HSE06 run on Ba2MgH6(111) surface in No. 225, d_slab = 18.4 Å finished: z_max − z_min of the slab's atomic positions = 16.06 Å, minimum distance between any two atoms = 1.912 Å